DFT results

Within hybrid DFT (HSE06), orthorhombic NaOH (sodium hydroxide) [Pbcm] is found to have a bulk modulus in HSE06 of 39 GPa, a shear modulus in HSE06 of 23 GPa and a Young's modulus in HSE06 of 58 GPa.